First-principles data

PBEsol, with HSE06's band energies gives SrMg₂P₂ (space group P3̄m1) an acoustic-phonon share of the inverse hole mobility 1/μ_h (nearest 5%) of 10 %, a momentum relaxation time τ_m for holes of 21 fs, a mobility of holes in the c direction for tetragonal, trigonal or hexagonal symmetry of 42 cm²/(V s), a full-matrix-element hole mobility along the axis where it is largest of 48 cm²/(V s), a p-type Seebeck coefficient magnitude predicted by that model for 10¹⁸ carriers/cm³ of 490 μV/K and a hole DOS effective mass from the HSE06 band structure of 1.18 m_0.
PBEsol, with HSE06's band energies gives chalcopyrite ZnSiAs2 (space group I-42d) an acoustic-phonon share of the inverse hole mobility 1/μ_h (nearest 5%) of 10 %, a momentum relaxation time τ_m for holes of 140 fs, a mobility of holes in the c direction for tetragonal, trigonal or hexagonal symmetry of 910 cm²/(V s), a full-matrix-element hole mobility along the axis where it is largest of 910 cm²/(V s), a p-type Seebeck coefficient magnitude predicted by that model for 10¹⁸ carriers/cm³ of 320 μV/K and a hole DOS effective mass from the HSE06 band structure of 0.36 m_0.
PBEsol, with HSE06's band energies gives ZnAl2Te4 (space group I-4) (carriers: holes) an acoustic-phonon share of the inverse hole mobility 1/μ_h (nearest 5%) of 10 % and a hole DOS effective mass from the HSE06 band structure of 0.79 m_0.